rhombohedral SrCa₇Ta₁₂O₃₈ (space group R3) was studied in r²SCANh, where its unit cell volume (hexagonal axes) equals 2398 Å³ and its number of formula units Z equals 3. A-type lanthanum oxide was studied in AM05, where its unit cell volume equals 80.90 Å³ and its number of formula units Z equals 1. Within DFT (r2SCAN), Li2GeSSe2 (space group Imm2) is found to have a volume of the unit cell (12 atoms) of 267.1 Å³. Within r²SCAN+rVV10, rhombohedral PbMgMn₂O₆ (space group R3̄) is found to have a cell volume (hexagonal axes) of 727.8 Å³ and a number of formula units Z of 6.